## Ba2AlTaO6 (Fm-3m)
HSE06+BSE results
EB of the lowest-lying direct exciton: 0.763 eV
index of refraction n at a wavelength of 589 nm accounting for electron-hole attraction: 2.203

## PdRu6Sn4 (P3m1)
PET-OMat-S (machine-learned potential) results
volume per atom: 17.2 A^3/atom

## Ga2SiS (I-42d), Mg-for-Ga substitution (Mg_{Ga})
r2SCAN with HSE06 band edges results
(+/0) level relative to the valence band maximum: 0.18 eV
(+/0) level's depth below the conduction band minimum: 1.94 eV
(0/-) level relative to the valence band maximum: 0.76 eV
(0/-) level's depth below the conduction band minimum: 1.35 eV

## Ca3Ag2Ga7 (R-3m)
r2SCAN results
shortest Ag–Ga distance: 2.69 angstrom
shortest Ga–Ga distance: 2.69 angstrom
shortest Ca–Ga distance: 3.19 angstrom
shortest Ca–Ag distance: 3.21 angstrom

## ThBC (P4122)
r2SCAN results
DOS at EF: 0.33 per eV per atom

## MnNbO4 (Pm)
r2SCAN+U results
theoretical minimum direct band gap: 2.09 eV

## C3H14FInN2O6P2 (P-1)
r2SCAN+rVV10 results
average Bader charge of F: -0.79 e

## Au2SiS3 (Cc)
vdW-DF-C09 results
formation energy: -0.30 eV/atom

## Mn3N(11-21) surface (P6322)
r2SCAN+rVV10 results
vacuum work function: 4.17 eV

## YAgTe2 (C2/m)
PBEsol results
remark: doubtful
ε∞ (isotropic average): 11.93
orientationally averaged refractive index in the long-wavelength limit: 3.454

## MnFe3O5 (Cmcm)
r2SCAN+U results
average Bader charge of Mn: 1.54 e
average Bader charge of Fe: 1.74 e
average Bader charge of O: -1.35 e

## Hf2In (I4/mmm), (101) surface, ending in half a plane of In over Hf
r2SCAN results
Δz of surface In (positive away from the slab center): -0.09 angstrom

## Ag2BeSnSe4 (I-4), T/K = 300
r2SCAN+rVV10 results
frequency below which phonons contribute 50% of κL in 100 nm grains: 36 cm⁻¹
frequency below which phonons contribute 90% of κL in 100 nm grains: 87 cm⁻¹

## wurtzite InAs (P63mc), interstitial H, in the growth that favours it most
r2SCAN+rVV10 with HSE06 band edges results
defect formation energy at the valence band maximum (q = +1): 1.30 eV
defect formation energy at the valence band maximum (q = 0): 1.76 eV
defect formation energy at the valence band maximum (q = -1): 2.79 eV

## K2LaCeS4 (P2/m)
r2SCAN+rVV10 results
average Bader charge of K: 0.81 e
average Bader charge of La: 1.92 e
average Bader charge of Ce: 1.89 e
average Bader charge of S: -1.35 e

## Sc4NiPt2Zn (R-3m)
r2SCAN results
shortest Sc–Ni distance: 2.75 angstrom
shortest Sc–Pt distance: 2.78 angstrom
shortest Sc–Zn distance: 2.85 angstrom

## MnAl (Pm-3m), +2% biaxial (111) strain at constant perpendicular cell length
r2SCAN+SOC results
near-Fermi-level density of states (DOS, window half-width ≈ 0.2 eV): 0.518 states/eV per atom
largest atomic spin magnetic moment: 3.429 μ_B
largest single-atom μ_orb (magnitude): 0.011 μ_B
measured: unstrained MnAl (τ, P4/mmm): ordered moment = 1.94 μB (for Mn)

## NiPd (C2/m)
r2SCAN results
remark: metallic, and in good metals electrons carry most of the heat
κe at room temperature (Wiedemann–Franz, PBEsol): 250 W m⁻¹ K⁻¹
Pugh's ratio B/G: 3.01
P-wave velocity VP: 5.07 km s⁻¹
sound velocity vT (shear mode): 2.44 km s⁻¹
mean sound velocity vm: 2.74 km s⁻¹
Debye temp.: 348 K
lower limit of lattice thermal conductivity: 1.0 W m⁻¹ K⁻¹

## MnCr2VTe6 (P-31m)
r2SCAN results
mass density: 6.41 g/cc
energy above the convex hull of competing phases: 16 meV per atom
cohesive energy Ec: 3.35 eV/atom
electronic DOS g(EF): 0.19 per eV per atom

## Li4PbPdO6 (C2)
r2SCAN results
slope of Eg versus pressure: -7.8 meV/GPa
theoretical volume deformation potential of the band gap aV: 0.69 eV
theoretical logarithmic volume derivative of the minimum direct bandgap: -0.26 eV
hydrostatic bulk modulus: 87.7 GPa

## damiaoite (PtIn2)
the RPA on formation and cohesion (on r2SCAN's orbitals) results
remark: from fcc In
E_f (RPA): -0.54 eV/atom

## WCoCu (I4mm)
r2SCAN results
volume per atom: 12.5 A^3/atom

## LaOS(100) surface (Cmce), a half layer of S termination above La, from the bulk band edges
HSE06 results
surface ionization energy: 5.91 eV

## K2Mn(CO3)2 (R-3m)
r2SCAN+U results
electron density-of-states effective mass: 1.1 m0
NC (300 K): 2.9e+19 per cm³
splitting between the lowest CB and the next like-spin CB: 0.65 eV
mh: 2.1 m0
hole density-of-states effective mass: 4.7 m0
VB effective density of states at room temperature: 2.5e+20 per cm³